Simulation summary

r²SCAN gives barium calcium tungsten oxide (R-3) a formation energy from the elements of -3.07 eV/atom.
GGA-PBE predicts that GdUO4 (I4_1/amd) has a formation energy from the elements of -3.39 eV/atom.
r²SCAN gives Lu2ZrO4(SeO4) (I-42m) a formation energy from the elements of -2.77 eV/atom.
r²SCAN gives NaLi2Bi3 (P-3m1) a formation energy from the elements of -0.36 eV/atom.
r2SCAN+D3(BJ) gives zinc silicon nitride (P-6m2) a formation energy from the elements of -0.12 eV/atom.
r²SCAN gives SrLaBr5 (P63/m) a formation energy from the elements of -2.34 eV/atom.
r²SCAN predicts that Mn2Ir2Al (I4/mmm) has a formation energy from the elements of -0.64 eV/atom.
GGA-PBE predicts that CeNi4IrAs3 (Cmc2_1) has a formation energy from the elements of -0.51 eV/atom.
r²SCAN gives LiH (P63/mmc) a formation energy from the elements of -0.44 eV/atom. When LiH (rock-salt, Fm-3m) is measured, the formation enthalpy is -90.5 kJ/mol (298 K).
r²SCAN gives hexagonal trisodium antimonide a formation energy from the elements of -0.58 eV/atom. Measurements on it find a formation enthalpy of -219.5 kJ/mol (298 K).
HSE gives KCl2F (P-6m2) a formation energy from the elements of -1.39 eV/atom.
r²SCAN predicts that VCoB2 (Pnma) has a formation energy from the elements of -0.50 eV/atom.
r²SCAN predicts that ScNb2Zn2 (I4/mmm) has a formation energy from the elements of -0.10 eV/atom.
r²SCAN gives beta-moly disilicide a formation energy from the elements of -0.44 eV/atom. Experimentally, MoSi2 (I4/mmm) has a formation enthalpy of -134 kJ/mol (298 K).
r2SCANh gives LiLu2NbO6 (R3) a formation energy from the elements of -3.30 eV/atom.
r2SCAN+rVV10 gives AgPb2InS4 (C2/m) a formation energy from the elements of -0.58 eV/atom.